Mn3Ti3O8 (P21/c) was studied in r2SCAN+U, where its theoretical density equals 4.44 g/cm3 and its decomposition energy ΔE_d (compound minus competing phases) equals 22 meV per atom.

Within r2SCAN meta-GGA, α-iron(III) oxide is found to have a theoretical density of 5.32 g/cm3, a decomposition energy ΔE_d (compound minus competing phases) of -80 meV per atom and a cohesive energy of 5.26 eV per atom. Experiment gives Fe2O3 (R-3c) a density of 5.3 g/cm³ (native mineral) and a cohesive energy of 4.98 eV per atom.

Within r2SCAN meta-GGA, hexagonal CGaN2Ti4 (P6_3/mmc) is found to have a theoretical density of 5.50 g/cm3, a decomposition energy ΔE_d (compound minus competing phases) of 11 meV per atom, a cohesive energy of 6.25 eV per atom and a Fermi-level density of states of 0.51 per eV per atom.

rhombohedral lead scandium niobate (R3) was studied in r2SCAN+rVV10, where its theoretical density equals 8.01 g/cm3, its decomposition energy ΔE_d (compound minus competing phases) equals 1 meV per atom and its cohesive energy equals 6.01 eV per atom.

Within r2SCAN+rVV10, tetragonal Cl5Sn2Tl (I4/mcm) is found to have a theoretical density of 4.73 g/cm3, a decomposition energy ΔE_d (compound minus competing phases) of -22 meV per atom and a cohesive energy of 3.22 eV per atom.

Within vdW-DF-cx, tetragonal Al2Pd3 (I4/mmm) is found to have a theoretical density of 8.71 g/cm3 and a Fermi-level density of states of 0.33 per eV per atom.

rhombohedral Br3InV (R-3c) was studied in r2SCAN+U+rVV10, where its theoretical density equals 4.80 g/cm3 and its decomposition energy ΔE_d (compound minus competing phases) equals 75 meV per atom.

cubic BaRhSn (P2_13) was studied in r2SCAN meta-GGA, where its theoretical density equals 6.63 g/cm3, its cohesive energy equals 4.22 eV per atom and its Fermi-level density of states equals 0.80 per eV per atom.